r2SCAN run on Ag2 Ca3 Mg1 (space group P4/mmm) finished: volume of the unit cell = 162.5 Å³, number of formula units Z = 1
r2SCAN run on rubidium orthovanadate (space group P2_1/m) finished: volume of the unit cell = 324.8 Å³, number of formula units Z = 2, volume per atom = 20.30 Å³
SCAN+rVV10 run on Mo1 Se3 Te3 W2 (space group P3m1) finished: volume of the unit cell (9 atoms) = 207.1 Å³
PET-OMat-S (machine-learned potential) run on V4InGeN2 (space group P-6m2) finished: volume of the unit cell (Z = 1) = 100.6 Å³
rVV10 run on Bi2 Ga2 Ge1 Te7 (space group P-3m1) finished: volume of the unit cell = 380.3 Å³, number of formula units Z = 1
PET-OMat-S (machine-learned potential) run on Fe7Co5Ni2 (space group P2/m) finished: volume of the unit cell = 160.5 Å³, number of formula units Z = 1, volume per atom = 11.46 Å³
r2SCAN run on gallium ferrite (space group R32) finished: volume of the unit cell (hexagonal axes) = 296.0 Å³, number of atoms in the cell = 30
MACE-MPA-0 (machine-learned potential) run on K1 S2 Sb1 (space group C2/c) finished: volume of the unit cell = 501.6 Å³, number of atoms in the cell = 16
r2SCAN+U run on Mn3 O6 Os1 (space group R3) finished: volume of the unit cell (hexagonal axes) = 329.4 Å³, number of atoms in the cell = 30
PET-OMAD-S (machine-learned potential) run on Ga1 In1 Sb2 (space group P3m1) finished: volume of the unit cell = 252.3 Å³, number of formula units Z = 2, volume per atom = 31.54 Å³
optB88-vdW run on Al3 In1 S4 Se2 (space group Cm) finished: volume of the unit cell = 518.8 Å³, number of formula units Z = 2
LAK run on Pd (space group Fm-3m) finished: volume of the unit cell (4 atoms) = 65.19 Å³, volume per atom = 16.30 Å³
PBE run on InY2AlN4 (space group P-4m2) finished: volume of the unit cell = 121.8 Å³, number of formula units Z = 1
r2SCAN run on Ga2 Hg1 Sb4 Si1 (space group I-42m) finished: volume of the unit cell (Z = 2) = 473.0 Å³
PBEsol run on ordered Cs0.5Rb0.5AuO2 (space group Amm2) finished: volume of the unit cell = 368.2 Å³, number of atoms in the cell = 16, volume per atom = 23.01 Å³
PET-MAD-S 1.6 (machine-learned potential) run on Li4 Pb1 Rh4 Si3 (space group I4mm) finished: volume of the unit cell (24 atoms) = 406.5 Å³
r2SCAN run on Ca2 Sn1 Te3 (space group P-3m1) finished: volume of the unit cell (Z = 1) = 196.5 Å³
PBEsol run on indium(I) oxide (space group Pn-3m) finished: volume of the unit cell (Z = 2) = 130.0 Å³
r2SCAN+U run on O12 Rb2 Sr1 V4 (space group P4/nbm) finished: volume of the unit cell = 672.2 Å³, number of formula units Z = 2
HSE06 run on Cs1 Li2 Na1 Te2 (space group P4mm) finished: volume of the unit cell = 196.4 Å³, number of formula units Z = 1, volume per atom = 32.73 Å³
rVV10 run on C5H12Cl2N4OZn (space group P-1) finished: volume of the unit cell (50 atoms) = 515.9 Å³, volume per atom = 10.32 Å³
PBEsol run on Au2 Ni6 Pb3 Sn9 (space group Pm) finished: volume of the unit cell (20 atoms) = 404.2 Å³
LDA run on half-Heusler LiCdP (space group F-43m) finished: volume of the unit cell (12 atoms) = 212.1 Å³
vdW-DF-cx run on Ga1 Ni2 Pt1 Sc4 (space group R-3m) finished: volume of the unit cell (hexagonal axes) = 399.7 Å³, number of atoms in the cell = 24
r2SCAN run on F11 Nb2 Sn1 (space group Ibam) finished: volume of the unit cell = 854.6 Å³, number of atoms in the cell = 56
PET-OMAD-S (machine-learned potential) run on C49 titanium disilicide finished: volume of the unit cell (Z = 4) = 167.0 Å³
r2SCAN run on Mg1 O3 V1 (space group P-1) finished: volume of the unit cell = 99.70 Å³, number of formula units Z = 2
HSEsol run on Ba1 O1 Te1 Zn1 (space group P3m1) finished: volume of the unit cell = 99.52 Å³, number of atoms in the cell = 4
r2SCAN+rVV10 run on Co1 Ni1 Ti2 (space group Amm2) finished: volume of the unit cell = 209.2 Å³, number of atoms in the cell = 16
r2SCAN run on Ba1 Cu1 Ge3 (space group I4mm) finished: volume of the unit cell = 211.9 Å³, number of atoms in the cell = 10
HSE12s+SOC run on Pb4 S3 Se2 Sn1 (space group Imm2) finished: volume of the unit cell = 539.2 Å³, number of formula units Z = 2
r2SCAN+rVV10 run on Ba1 Pb1 Rb2 Sb2 (space group Pmc2_1) finished: volume of the unit cell = 482.5 Å³, number of formula units Z = 2, volume per atom = 40.21 Å³